K<sub>3</sub>NbSe<sub>4</sub> in I-43m, cubic by r²SCAN+rVV10 => total moment μ<sub>tot</sub> 0.00 μB per formula unit
Tb5GeTe5 in C2/m by r²SCAN (remark: 4f moments left out) => magnetic moment 0.00 μB per formula unit
FeCoNi in Imm2, orthorhombic by r²SCAN+rVV10 => total magnetic moment per formula unit 5.33 μB
ZrNiPb in F-43m, cubic by PBE => net magnetic moment 0.00 μB per formula unit
Co3CSn in R-3m by r²SCAN (remark: another spin order may be lower) => total magnetic moment 2.87 μB per formula unit
Sc<sub>4</sub>Al<sub>2</sub>N in Cmmm, orthorhombic by r²SCAN+rVV10 => magnetic moment 0.00 μB per formula unit
CrCo<sub>2</sub>PtN in P4/mmm, tetragonal by r²SCAN (remark: another spin order may be lower) => net moment 6.32 μB/formula unit
Ra2LaBiO6 in I4/m by HSE06 => magnetic moment 0.00 μB/formula unit
Li2Pb3US6 in C2/m by r²SCAN => total moment μ<sub>tot</sub> 0.00 μB per formula unit
RuWO4 in P2/c by r²SCAN+rVV10 => net magnetisation per formula unit 0.00 μ_B
CuO in I4/mmm, tetragonal by PBE => total magnetic moment 0.00 μB per formula unit
LaRh in Cmcm by r²SCAN => total magnetic moment 0.00 μB/formula unit
Cs<sub>6</sub>Fe<sub>4</sub>O<sub>9</sub> in C2, monoclinic by r²SCAN => net magnetisation per formula unit 0.00 μ_B
monoclinic SnHgAg2Te2Se2 in C2, #5 by HSE06+D3 => magnetic moment 0.00 μB/formula unit
Cs<sub>2</sub>Cu<sub>3</sub>HfF<sub>12</sub> in R-3m, rhombohedral by r²SCAN+U => total magnetic moment per formula unit 0.00 μB
Y2AgSi3 in P6/mmm by r²SCAN => total spin moment per formula unit 0.00 μB